Calculated properties

compound	space group	system	lab value	theory	remark	result
Ni$_{2}$Ta$_{4}$N	No. 227	-	-	r2SCAN	-	EFG V$_{zz}$ (Ni) -3.62 ×10²¹ V/m²; EFG asymmetry parameter η at the Ni site 0.00; magnitude of the Ni quadrupole coupling constant 14.2 MHz; position of the highest-frequency peak in the nickel NQR spectrum 7.08 MHz; EFG V$_{zz}$ (N) 0.17 ×10²¹ V/m²; EFG asymmetry parameter η at the N site 0.00
gadolinium oxide	No. 167	-	Gd2O3 (Ia-3): formation enthalpy = -434 kcal/mol, or -3.764 eV/atom (298 K)	r2SCAN	-	ΔE$_{f}$ -3.67 eV atom⁻¹
Ca8Mg2Ga	C2/m	-	-	r2SCAN	-	net magnetization 0.04 μB per atom
BaAs$_{2}$	No. 14	-	-	r2SCAN+rVV10	-	m$_{e}$* at 9° from c 0.26 m₀; electron effective mass along [010] 0.53 m₀; effective electron mass at 9° to the a* axis 0.95 m₀
Zr$_{8}$C$_{3}$O$_{2}$	No. 12	-	-	r2SCAN	-	ΔE$_{f}$ -1.36 eV atom⁻¹
TbHg(110) on YPO$_{4}$(110)	-	-	-	r2SCAN+rVV10 with HSE06 band edges	this method failed a lab check: a barrier's change between two metals on one substrate; 4f levels left out	barrier height Φ$_{Bn}$ 2.37 eV; barrier height Φ$_{Bp}$ 5.50 eV
CdCsAsSe$_{3}$	No. 14	$\mathrm{V_{Se}}$ defect, 4e site (0.21, 0.11, 0.47)	-	r2SCAN+rVV10 with HSE06 band edges	further charges may be stable	zero-phonon transition energy for electron capture by the q = +1 defect 1.89 eV; relaxation energy for electron capture in charge state +1 0.71 eV; avg. phonon energy (e⁻ capture at q = +1) 13 meV; S (Huang–Rhys, lower bound) for e⁻ capture at q = +1 53.3; classical barrier height E$_{b}$ for radiationless electron capture at defect charge +1 0.49 eV; emission peak energy for radiative electron capture in charge state +1 1.18 eV
Mn4SnO8	C2/m	-	-	r2SCAN+U	-	net magnetization 0.00 μB per atom